First-principles data

Within DFT-r2SCAN, Cu1 Sn1 Zn1 Zr1 (Pmmm) is found to have a DOS at EF with SOC of 0.33 per eV per atom.
Ge3 Nb3 V2 (P6_3/mcm) was studied in DFT-r2SCAN, where its Nb 4d orbital occupancy per atom equals 4.3, its niobium 4d band centre (filled states only, Fermi level at zero) equals -2.28 eV, its V 3d orbital occupancy per atom equals 4.0, its vanadium 3d band centre (filled states only, Fermi level at zero) equals -1.89 eV, its Ge 4s orbital occupancy per atom equals 1.3 and its germanium 4s band centre (filled states only, Fermi level at zero) equals -9.65 eV.